First-principles data

Th2AsON (P3m1) by r2SCAN+rVV10 => cell volume (5 atoms) 98.85 Å³
CdMg3TeSSe2 (Amm2) by SevenNet-0 (machine-learned potential) => cell volume 450.5 Å³, number of atoms in the cell 16
NaSrCdBi (F-43m) by vdW-DF2 => cell volume (16 atoms) 543.0 Å³, volume per atom 33.94 Å³
BiNiSe (P213) by r²SCAN => cell volume 240.6 Å³, number of atoms in the cell 12
In(OH)3 (R-3) by rVV10 => cell volume (hexagonal axes) 786.2 Å³, number of atoms in the cell 84
SbCl3 (P-31m) by r2SCAN+rVV10 => cell volume 234.1 Å³, number of atoms in the cell 8
MnI2·2H2O (Pmmm) by r2SCAN+rVV10 => cell volume 200.9 Å³, number of atoms in the cell 9, volume per atom 22.32 Å³
K2SrTc2O5F2 (I4/mmm) by r²SCAN => cell volume (24 atoms) 331.4 Å³